Calculated properties

Ga4 N1 P3 in P-43m, no. 215 by PBEsol -> average linear thermal expansion coefficient at 300 K 5.141 10⁻⁶/K, average Grüneisen parameter at 300 K 0.763, molar heat capacity at constant pressure and 300 K 170.80 J/(mol K), third-law entropy at 298.15 K 198.00 J/(mol K)
ordered Na0.5Li1.5S in Pn-3m, no. 224 by PBEsol -> average linear thermal expansion coefficient at 300 K 25.35 10⁻⁶/K, molar heat capacity at constant pressure and 300 K 68.19 J/(mol K), third-law entropy at 298.15 K 73.17 J/(mol K)
B2 cobalt monoaluminide (CoAl) by PET-OMAD-S (machine-learned potential) -> average linear thermal expansion coefficient at 300 K 9.593 10⁻⁶/K, average Grüneisen parameter at 300 K 1.636, molar heat capacity at constant pressure and 300 K 43.46 J/(mol K), third-law entropy at 298.15 K 42.36 J/(mol K); vs observed: standard entropy = 54.4 J/(mol K) (cubic, 298 K)
Hf1 N2 Sc1 in P4/mmm, no. 123 by PET-OMAD-S (machine-learned potential) -> average linear thermal expansion coefficient at 300 K 6.555 10⁻⁶/K, average Grüneisen parameter at 300 K 1.584, molar heat capacity at constant pressure and 300 K 76.24 J/(mol K), third-law entropy at 298.15 K 69.56 J/(mol K)